| compound | symmetry | theory | largest magnitude of the magnetisation integrated over one Ni-centred atomic sphere [μB] |
|---|---|---|---|
| NiCu₂F₈ | P2₁/c, #14 | hybrid DFT (HSE06) | 1.74 |